DFT results

* FeO6SbSr2 [I4/m]: r²SCAN+U shifted to the HSE06 gap index of refraction at 589 nm for light polarized perpendicular to the c-axis 2.07, nc(589 nm) 2.09